r2SCAN+U+rVV10 predicts that PbMn$_5$Br$_{12}$ (C2/m) has a sizes of spin moments (with spin-orbit coupling, Mn) of 4.57 μB and a net spin moment (with spin-orbit coupling) of 5.00 μB per formula unit.